According to GW (G0W0@r2SCAN), breathing pyrochlore CuInCr4S8 has a QP renormalization factor Z_VBM of 0.70 and a QP renormalization factor Z_CBM of 0.74.
According to GW (G0W0@r2SCAN), Rb2PdC2 in P-3m1 has a QP renormalization factor Z_VBM of 0.71 and a QP renormalization factor Z_CBM of 0.78.